Computed values

At the r2SCAN meta-GGA level, orthorhombic Ag₄SbS₄ [Cmcm, #63] shows an absorptive part ε2 of the interband dielectric function averaged from 800 to 2500 nm of 3.3.
According to r2SCAN meta-GGA, tetragonal Pd₂LaAsP [P4/nmm, #129] has an absorptive part ε2 of the interband dielectric function averaged from 800 to 2500 nm of 34.
At the r2SCAN meta-GGA level, Y5Pt6 [Cmmm] shows an absorptive part ε2 of the interband dielectric function averaged from 800 to 2500 nm of 28.
According to r2SCAN meta-GGA, tetragonal Sn₂AgLi₂ [I4₁/amd, #141] has an absorptive part ε2 of the interband dielectric function averaged from 800 to 2500 nm of 25.
According to r2SCAN meta-GGA, rhombohedral SnAu₅ [R32, #155] has an absorptive part ε2 of the interband dielectric function averaged from 800 to 2500 nm of 48.
At the r2SCAN meta-GGA level, Zr4CS [C2/m] shows an absorptive part ε2 of the interband dielectric function averaged from 800 to 2500 nm of 30.
At the r2SCAN meta-GGA level, rhombohedral Zn₇Ti [R3̄m, #166] shows an absorptive part ε2 of the interband dielectric function averaged from 800 to 2500 nm of 36.
At the r2SCAN meta-GGA level, YRhIrGe2 [I-4m2] shows an absorptive part ε2 of the interband dielectric function averaged from 800 to 2500 nm of 27.
At the r2SCAN meta-GGA level, tetragonal Ga₆YLa [P4/mmm, #123] shows an absorptive part ε2 of the interband dielectric function averaged from 800 to 2500 nm of 40.
At the r2SCAN meta-GGA level, orthorhombic Ru₅CrNb₆ [Cmmm, #65] shows an absorptive part ε2 of the interband dielectric function averaged from 800 to 2500 nm of 51.
According to r2SCAN meta-GGA, orthorhombic InAu₄Pd₃ [Immm, #71] has an absorptive part ε2 of the interband dielectric function averaged from 800 to 2500 nm of 28.
At the r2SCAN meta-GGA level, tetragonal GaRhV₂ [I4/mmm, #139] shows an absorptive part ε2 of the interband dielectric function averaged from 800 to 2500 nm of 42.